First-principles data

- Ti5O2, (001) film, about 8 Å thick: HISS density of electronic states g(E) within roughly 0.2 eV on either side of the Fermi level 0.367 states/eV per atom
- orthorhombic InZn₃Zr₂ in Pmm2: AM05 density of electronic states g(E) within roughly 0.2 eV on either side of the Fermi level 0.539 states/eV per atom
- tetragonal AgSn₂SrZn in I4̄m2, in the SrMgAgSn₂ lattice: DFT (r2SCAN) density of electronic states g(E) within roughly 0.2 eV on either side of the Fermi level 0.223 states/eV per atom, orientationally averaged unscreened plasma frequency 4.313 eV, Drude plasma frequency for light polarized in the basal plane 4.546 eV, intraband plasma frequency ω_p (E ∥ c) 3.804 eV, directionally averaged resistivity–mean free path product 24.92 10⁻¹⁶ Ω m², bulk resistivity × MFP, basal plane 22.86 10⁻¹⁶ Ω m²
- CaCd₂Cu₉, (100) thin film, with a thickness of about 8 Å: SG4 (remark: doubtful) density of electronic states g(E) within roughly 0.2 eV on either side of the Fermi level 0.353 states/eV per atom
- tetragonal Mo₃W₄ in I4/mmm, +2% strain along the [110] axis, no transverse cell relaxation: DFT (r2SCAN) (remark: doubtful) density of electronic states g(E) within roughly 0.2 eV on either side of the Fermi level 0.447 states/eV per atom
- rhombohedral BaGaLi₂ in R3̄m: vdW-DF-C09 density of electronic states g(E) within roughly 0.2 eV on either side of the Fermi level 0.754 states/eV per atom, average Fermi velocity 3.832 10⁵ m/s, shear modulus (VRH average) 9.94 GPa, isotropic Young's modulus in the Voigt–Reuss–Hill (VRH) scheme 25.96 GPa, elastic tensor component C11 49.39 GPa, elastic tensor component C12 15.54 GPa
- rhombohedral C₅MoSi₄ in R3m: DFT (PBEsol) density of electronic states g(E) within roughly 0.2 eV on either side of the Fermi level 0.137 states/eV per atom
- monoclinic Nb₃W₂ in C2/m, in the V₃W₂ lattice: BEEF-vdW density of electronic states g(E) within roughly 0.2 eV on either side of the Fermi level 0.508 states/eV per atom
- monoclinic AlAs₂In₄N₃ in Cm, under uniaxial strain of +1% in the [010] direction: hybrid DFT (HSE06) density of electronic states g(E) within roughly 0.2 eV on either side of the Fermi level 0.041 states/eV per atom, elastic strain energy 0.611 meV per atom, σ (uniaxial, tension positive) 1.161 GPa
- Zr3CoAl3Sn2 in P-62m, (10-10) surface, 6.0 Å film: DFT (PBEsol) (remark: doubtful) density of electronic states g(E) within roughly 0.2 eV on either side of the Fermi level 0.421 states/eV per atom
- L12 FePd3 in Pm-3m, at 2.5 GPa: r²SCAN+SOC density of electronic states g(E) within roughly 0.2 eV on either side of the Fermi level 0.595 states/eV per atom, largest local magnetic moment (spin contribution) 3.492 μB, largest orbital moment magnitude on any atom 0.060 μB [experimental value: FePd3 (Cu3Au type, Pm-3m) at ambient pressure: ordered moment 2.86 μB (for Fe)]
- Nb (niobium metal), under uniaxial strain of -3% in the [001] direction: WC density of electronic states g(E) within roughly 0.2 eV on either side of the Fermi level 1.568 states/eV per atom, average Fermi velocity 5.356 10⁵ m/s
- orthorhombic ordered W₁.₅Mo₀.₅Co in Fmm2, in the Nb₃MoCo₂ lattice: DFT (PBEsol) density of electronic states g(E) within roughly 0.2 eV on either side of the Fermi level 0.959 states/eV per atom, orientationally averaged unscreened plasma frequency 3.458 eV, directionally averaged resistivity–mean free path product 10.86 10⁻¹⁶ Ω m²
- Sc3MoRu4 in P4/mmm: DFT (r2SCAN) density of electronic states g(E) within roughly 0.2 eV on either side of the Fermi level 0.465 states/eV per atom
- hexagonal In₃IrMg₃Ni₂ in P6̄2m: r²SCAN+rVV10 density of electronic states g(E) within roughly 0.2 eV on either side of the Fermi level 0.427 states/eV per atom
- monoclinic AlCu in P2₁/m, (010) face, 10.0 Å thin film: vdW-DF-C09 density of electronic states g(E) within roughly 0.2 eV on either side of the Fermi level 0.372 states/eV per atom
- hexagonal CuMoNi in P6̄m2: DFT-LDA density of electronic states g(E) within roughly 0.2 eV on either side of the Fermi level 0.405 states/eV per atom, average Fermi velocity 4.399 10⁵ m/s
- cubic RhSr₂ in Fm3̄m, (311) face, 10.9 Å thin film: r²SCAN+D3(BJ) (remark: doubtful: the cells may differ in a second way, such as a distortion that only some of them made, so their differences needn't come from the stated change) density of electronic states g(E) within roughly 0.2 eV on either side of the Fermi level 0.622 states/eV per atom
- tetragonal AuFeY₂ in P4/mmm, -0.75% isotropic strain within the (001) plane: hybrid DFT (HSE06) (remark: doubtful) density of electronic states g(E) within roughly 0.2 eV on either side of the Fermi level 0.469 states/eV per atom, electron spin polarization in an energy window around E_F 17.15 %, largest local magnetic moment (spin contribution) 2.701 μB
- CdI2-type zirconium ditelluride, under uniaxial strain of +2% in the [112̄0] direction: DFT (PBEsol) density of electronic states g(E) within roughly 0.2 eV on either side of the Fermi level 0.316 states/eV per atom, average Fermi velocity 4.212 10⁵ m/s
- orthorhombic AuEuMg₂ in Cmcm: hybrid DFT (HSE06) density of electronic states g(E) within roughly 0.2 eV on either side of the Fermi level 0.439 states/eV per atom, electron spin polarization in an energy window around E_F 8.38 %, shear modulus (VRH average) 20.58 GPa, isotropic Young's modulus in the Voigt–Reuss–Hill (VRH) scheme 52.32 GPa, largest local magnetic moment (spin contribution) 6.988 μB, Voigt-Reuss-Hill Poisson ratio ν_VRH 0.271
- MgLaIrGe2 in I-4m2, +2.4% uniaxial strain along [001]: TPSS density of electronic states g(E) within roughly 0.2 eV on either side of the Fermi level 0.467 states/eV per atom, elastic strain energy 4.571 meV per atom, σ (uniaxial, tension positive) 3.098 GPa
- orthorhombic ordered Ta₀.₅Nb₀.₅VCr in Imm2: DFT (PBEsol) density of electronic states g(E) within roughly 0.2 eV on either side of the Fermi level 0.486 states/eV per atom
- RuCoNiAl3 in P4mm, +1% biaxial strain in the (001) plane: DFT-LDA density of electronic states g(E) within roughly 0.2 eV on either side of the Fermi level 0.405 states/eV per atom, elastic strain energy 2.622 meV per atom, avg. in-plane stress (+ = tension) 3.502 GPa
- ZrAu3S4 in P-43m: DFT (r2SCAN) density of electronic states g(E) within roughly 0.2 eV on either side of the Fermi level 0.888 states/eV per atom, shear modulus (VRH average) 12.65 GPa, isotropic Young's modulus in the Voigt–Reuss–Hill (VRH) scheme 33.04 GPa, elastic tensor component C11 63.64 GPa, elastic tensor component C12 10.64 GPa, elastic tensor component C44 7.33 GPa
- monoclinic CaGeIn in C2/m, in the SrInGe lattice: hybrid DFT (HSE06) density of electronic states g(E) within roughly 0.2 eV on either side of the Fermi level 0.235 states/eV per atom
- GaSb (gallium antimonide), (100) thin film, about 14 Å thick, with arsenic in place of the outermost antimony: vdW-DF3-opt1 density of electronic states g(E) within roughly 0.2 eV on either side of the Fermi level 0.366 states/eV per atom
- orthorhombic Cu₃Pb in Pmmn: MS-B86bl density of electronic states g(E) within roughly 0.2 eV on either side of the Fermi level 0.294 states/eV per atom
- tetragonal HgPbSe₂ in P4/mmm: DFT (PBEsol) density of electronic states g(E) within roughly 0.2 eV on either side of the Fermi level 0.319 states/eV per atom
- tetragonal HfTa₄C₅ (tetratantalum hafnium pentacarbide) in I4/mmm, (110) face, 8.9 Å thin film: GAM density of electronic states g(E) within roughly 0.2 eV on either side of the Fermi level 0.265 states/eV per atom
- Co2Pd2Ni in I4mm: DFT (PBEsol) density of electronic states g(E) within roughly 0.2 eV on either side of the Fermi level 1.120 states/eV per atom, electron spin polarization in an energy window around E_F -62.80 %, largest local magnetic moment (spin contribution) 1.780 μB, m_L (most magnetic element) 0.077 μB, shear modulus (VRH average) 91.06 GPa, isotropic Young's modulus in the Voigt–Reuss–Hill (VRH) scheme 239.9 GPa
- Cu2In2SnSb in R3m, on the lattice of Au2In2SnSb: DFT (PBEsol) (remark: doubtful) density of electronic states g(E) within roughly 0.2 eV on either side of the Fermi level 0.389 states/eV per atom